Calculated properties

1. ScHf2B6 (P6/mmm): DFT-PBEsol lowest optical phonon frequency at Γ (imaginary shown as negative) 179.8 cm-1, average linear CTE at 300 K 4.904 ppm/K, average Grüneisen parameter at 300 K 1.321, constant-pressure heat capacity (Cp) at 300 K 144.36 J/(mol K), entropy at 298.15 K 114.30 J/(mol K)
2. GaAlP2 (Pmm2): PET-OMAD-S (machine-learned potential) lowest optical phonon frequency at Γ (imaginary shown as negative) 73.90 cm-1, average linear CTE at 300 K 3.465 ppm/K, average Grüneisen parameter at 300 K 0.480, constant-pressure heat capacity (Cp) at 300 K 85.48 J/(mol K), entropy at 298.15 K 98.80 J/(mol K)
3. ordered Mg0.2Cd0.8S (I-4m2, No. 119): PET-OMAD-S (machine-learned potential) lowest optical phonon frequency at Γ (imaginary shown as negative) 41.32 cm-1, average linear CTE at 300 K 2.769 ppm/K, average Grüneisen parameter at 300 K 0.311, constant-pressure heat capacity (Cp) at 300 K 45.96 J/(mol K), entropy at 298.15 K 70.56 J/(mol K)
4. ordered Ca0.25Sr0.75S (P4/mmm, No. 123): PET-OMAD-S (machine-learned potential) lowest optical phonon frequency at Γ (imaginary shown as negative) 61.11 cm-1, average linear CTE at 300 K 15.40 ppm/K, α_⊥c(300 K) 15.89 ppm/K, linear thermal expansion coefficient parallel to the c axis at 300 K 14.42 ppm/K, average Grüneisen parameter at 300 K 1.614, constant-pressure heat capacity (Cp) at 300 K 48.18 J/(mol K)
5. VW3 (P4/mmm, No. 123): PET-OMAD-S (machine-learned potential) lowest optical phonon frequency at Γ (imaginary shown as negative) 147.0 cm-1, average linear CTE at 300 K 5.328 ppm/K, average Grüneisen parameter at 300 K 1.656, constant-pressure heat capacity (Cp) at 300 K 94.12 J/(mol K), entropy at 298.15 K 123.56 J/(mol K)
6. Zr3ScC (Pm-3m, No. 221): DFT-r2SCAN lowest optical phonon frequency at Γ (imaginary shown as negative) 130.8 cm-1, average linear CTE at 300 K 5.394 ppm/K, average Grüneisen parameter at 300 K 1.018, constant-pressure heat capacity (Cp) at 300 K 116.00 J/(mol K), entropy at 298.15 K 153.60 J/(mol K)
7. scheelite-type TcRbO4: DFT-PBEsol lowest optical phonon frequency at Γ (imaginary shown as negative) 51.85 cm-1, average linear CTE at 300 K 43.51 ppm/K, average Grüneisen parameter at 300 K 1.519, constant-pressure heat capacity (Cp) at 300 K 122.64 J/(mol K), entropy at 298.15 K 178.08 J/(mol K)
8. AgCu (Pmmn, No. 59): DFT-PBEsol lowest optical phonon frequency at Γ (imaginary shown as negative) 76.03 cm-1, average linear CTE at 300 K 17.18 ppm/K, average Grüneisen parameter at 300 K 2.459, constant-pressure heat capacity (Cp) at 300 K 50.28 J/(mol K), entropy at 298.15 K 76.78 J/(mol K)